Simulation summary

Within HSE06, Ni₄Pd₃Pt (space group I4/mmm) is found to have a magnetic moment of 5.83 μB/formula unit.

ZnMn₂Mg (space group F4̄3m) was studied in r2SCAN, where its total spin moment equals 0.07 μB per formula unit.

Mn2HfZr2S8 (space group C2/m) was studied in PBEsol+SOC (remark: another spin order may be lower), where its net moment per formula unit equals 9.71 μB.

Within r2SCAN+rVV10, BaB4 (space group I4/mmm) is found to have a total spin moment of 0.00 μB/formula unit.

Ir₈Fe (space group I4/mmm) was studied in r2SCAN, where its total moment μ_tot equals 1.8 μB per formula unit.

Hf2ZrCo2Pd2As4 (space group Pm) was studied in r2SCAN, where its total magnetic moment per formula unit equals 0.00 μB.

Within r2SCAN, lead metatantalate (space group P3̄1m) is found to have a net moment of 0.00 μB/formula unit.

CoGaB (space group C2/c) was studied in r2SCAN, where its total spin moment per formula unit equals 0.00 μB.

Within r2SCAN, LiK₃Te (space group P6̄m2) is found to have a total magnetic moment of 0.00 μB per formula unit.

PtAgIn3Al (space group P4/nmm) was studied in r2SCAN, where its total moment μ_tot equals 0.00 μB per formula unit.

Within r2SCAN, IrSbP (space group Pbca) is found to have a total spin moment of 0.00 μB/formula unit.

CsAgN₂O₆ (space group C2/m) was studied in r2SCAN, where its magnetic moment equals 0.00 μB per formula unit.

Within r2SCAN+rVV10, NaSiO₃H (space group P2₁) is found to have a net magnetic moment of 0.00 μB per formula unit.

Within r2SCAN, TaInO₃ (space group Fd3̄m) is found to have a magnetic moment of 0.00 μB per formula unit.

SrNd₃N (space group Pm3̄m) was studied in HISS (remark: another spin order may be lower), where its total magnetic moment equals 11.87 μB/formula unit.

Within r2SCAN, Bi2Zr5O13 (space group P-1) is found to have a total spin moment per formula unit of 0.00 μB.

AlInO₂ (space group R3̄m) was studied in r2SCAN, where its magnetic moment equals 0.00 μB/formula unit.

Co₂WMo₅ (space group P4̄m2) was studied in HSE12s (remark: another spin order may be lower), where its net magnetic moment equals 5.98 μB/formula unit.

Within r2SCAN, AuYbAs (space group P6̄2m) is found to have a net moment of 0.00 μB/formula unit.

Within r2SCAN, Ca3Rh4Ge4 (space group I-43m) is found to have a magnetic moment of 0.00 μB/formula unit.

Within r2SCAN, Fe₃WSc₂ (space group P6₃/mmc) is found to have a total magnetic moment per formula unit of 0.00 μB.

Cs2YbI4 (space group I4/mmm) was studied in r2SCAN+rVV10, where its magnetic moment per formula unit equals 0.00 μB.

Within r2SCAN, gamma-lead tetragermanate is found to have a total magnetic moment of 0.00 μB/formula unit.

Within LDA, manganese(II) sulfide (space group Fm3̄m) (remark: other calculations of this phase find no net moment) is found to have a magnetic moment per formula unit of 3.38 μB.